Computed values

Q: What does DFT (r2SCAN) give for scheelite-type LuVO4 (I41/a)?
A: The minimum optical phonon frequency ω_min at the Γ point (imaginary modes negative) is 110.8 cm⁻¹, the mean coefficient of linear thermal expansion at room temperature is 6.161 ppm/K, the Grüneisen parameter at room temperature is 1.135, the C_P(T = 300 K) is 110.94 J/(mol K) and the standard entropy at 298.15 K is 111.60 J/(mol K).
Experiment gives LuVO4 (zircon, I41/amd) a linear thermal expansion coefficient of 6.34 10⁻⁶/K (298 to 1273 K, average over axes, high-temperature XRD).

Task: estimate the DFT (r2SCAN) result for In2Rh (#225).
Answer: minimum optical phonon frequency ω_min at the Γ point (imaginary modes negative) 142.4 cm⁻¹, mean coefficient of linear thermal expansion at room temperature 11.26 ppm/K, Grüneisen parameter at room temperature 1.873, C_P(T = 300 K) 74.91 J/(mol K) and standard entropy at 298.15 K 122.04 J/(mol K)

Q: What does DFT-PBEsol give for TlRbO2 (#166)?
A: The minimum optical phonon frequency ω_min at the Γ point (imaginary modes negative) is 71.60 cm⁻¹, the mean coefficient of linear thermal expansion at room temperature is 15.35 ppm/K, the basal-plane linear expansion coefficient α_⊥ at room temperature is 13.53 ppm/K, the α_c at room temperature is 18.98 ppm/K, the Grüneisen parameter at room temperature is 1.650 and the C_P(T = 300 K) is 91.92 J/(mol K).

Task: estimate the DFT (r2SCAN) result for ordered Ge0.125Si0.875 (#25).
Answer: minimum optical phonon frequency ω_min at the Γ point (imaginary modes negative) 112.4 cm⁻¹, mean coefficient of linear thermal expansion at room temperature 3.160 ppm/K, Grüneisen parameter at room temperature 0.546, C_P(T = 300 K) 20.18 J/(mol K) and standard entropy at 298.15 K 20.02 J/(mol K)

Task: estimate the DFT-PBEsol result for Mg2LaAs2 (P-3m1).
Answer: minimum optical phonon frequency ω_min at the Γ point (imaginary modes negative) 118.8 cm⁻¹, mean coefficient of linear thermal expansion at room temperature 12.06 ppm/K, Grüneisen parameter at room temperature 1.443, C_P(T = 300 K) 119.95 J/(mol K) and standard entropy at 298.15 K 168.50 J/(mol K)

Task: estimate the PET-OMAD-S (machine-learned potential) result for InMg3N (#221).
Answer: minimum optical phonon frequency ω_min at the Γ point (imaginary modes negative) 133.9 cm⁻¹, mean coefficient of linear thermal expansion at room temperature 12.80 ppm/K, Grüneisen parameter at room temperature 1.177, C_P(T = 300 K) 113.10 J/(mol K) and standard entropy at 298.15 K 139.30 J/(mol K)

Q: What does PET-OMAD-S (machine-learned potential) give for trisodium arsenide (Na3As) (#194)?
A: The minimum optical phonon frequency ω_min at the Γ point (imaginary modes negative) is 59.85 cm⁻¹, the mean coefficient of linear thermal expansion at room temperature is 24.27 ppm/K, the basal-plane linear expansion coefficient α_⊥ at room temperature is 41.65 ppm/K, the α_c at room temperature is -10.50 ppm/K, the Grüneisen parameter at room temperature is 1.015 and the C_P(T = 300 K) is 98.24 J/(mol K).
Experimentally, it has a heat capacity of 97.769 J/(mol K) (single crystal, 298.15 K).

Task: estimate the PET-OMAD-S (machine-learned potential) result for CrVO4-type aluminium orthophosphate (AlPO4).
Answer: minimum optical phonon frequency ω_min at the Γ point (imaginary modes negative) 218.8 cm⁻¹, mean coefficient of linear thermal expansion at room temperature 10.63 ppm/K, Grüneisen parameter at room temperature 1.346, C_P(T = 300 K) 93.30 J/(mol K) and standard entropy at 298.15 K 69.96 J/(mol K)
Experimentally, AlPO4 (berlinite, P3121) has a heat capacity of 93.18 J/(mol K) (298.15 K). Experimentally, AlPO4 (hexagonal, P3121) has a standard entropy of 91 J/(mol K) (298.15 K). Experimentally, AlPO4 (high cristobalite, cubic, F-43m) has a linear thermal expansion coefficient of 1.93 10⁻⁶/K (above transition at 202 C, high-temperature XRD). Experimentally, AlPO4 (α-quartz type, P3121) has a Grüneisen parameter of 0.608 (298 K, ultrasonic pulse).

Task: estimate the DFT-PBEsol result for RuMoNb2 (#225).
Answer: minimum optical phonon frequency ω_min at the Γ point (imaginary modes negative) 194.6 cm⁻¹, mean coefficient of linear thermal expansion at room temperature 5.435 ppm/K, Grüneisen parameter at room temperature 1.642, C_P(T = 300 K) 95.00 J/(mol K) and standard entropy at 298.15 K 117.48 J/(mol K)

Task: estimate the PET-OMAD-S (machine-learned potential) result for strontium tungsten oxide (SrWO4) (#13).
Answer: minimum optical phonon frequency ω_min at the Γ point (imaginary modes negative) 74.38 cm⁻¹, mean coefficient of linear thermal expansion at room temperature 14.48 ppm/K, Grüneisen parameter at room temperature 1.447, C_P(T = 300 K) 117.06 J/(mol K) and standard entropy at 298.15 K 133.08 J/(mol K)
Measurements on SrWO4 (I41/a) find a heat capacity of 125.5 J/(mol K) (298 K). Measurements on SrWO4 (scheelite, I41/a) find a linear thermal expansion coefficient of 13.21 10⁻⁶/K (along c, 303 K, X-ray powder diffraction). Measurements on SrWO4 (tetragonal, I41/a) find a standard entropy of 138 J/(mol K).

Q: What does DFT-PBEsol give for ordered InP0.5As0.5 (#11)?
A: The minimum optical phonon frequency ω_min at the Γ point (imaginary modes negative) is 39.56 cm⁻¹, the mean coefficient of linear thermal expansion at room temperature is 6.265 ppm/K, the Grüneisen parameter at room temperature is 0.720, the C_P(T = 300 K) is 46.62 J/(mol K) and the standard entropy at 298.15 K is 71.78 J/(mol K).

Task: estimate the PET-OMAD-S (machine-learned potential) result for Sr3STe2 (#164).
Answer: minimum optical phonon frequency ω_min at the Γ point (imaginary modes negative) 67.24 cm⁻¹, mean coefficient of linear thermal expansion at room temperature 17.68 ppm/K, basal-plane linear expansion coefficient α_⊥ at room temperature 23.78 ppm/K, α_c at room temperature 5.469 ppm/K, Grüneisen parameter at room temperature 1.692 and C_P(T = 300 K) 149.46 J/(mol K)